DFT results

Cu2GeMgSe4 (I-42m), at 300 K
functional: DFT (r2SCAN)
frequency below which heat is carried in 100 nm grains (50%): 44 cm-1
frequency below which heat is carried in 100 nm grains (90%): 101 cm-1

SrMnRhO6 (P312), at 300 K
functional: DFT (r2SCAN)
frequency below which heat is carried in 100 nm grains (50%): 87 cm-1
frequency below which heat is carried in 100 nm grains (90%): 296 cm-1

Ca2AlGeP (P21/m), at 600 K
functional: DFT (r2SCAN)
frequency below which heat is carried in 100 nm grains (50%): 72 cm-1
frequency below which heat is carried in 100 nm grains (90%): 201 cm-1

GaSiO3 (P-31m), at 600 K
functional: DFT (r2SCAN)
frequency below which heat is carried in 100 nm grains (50%): 107 cm-1
frequency below which heat is carried in 100 nm grains (90%): 400 cm-1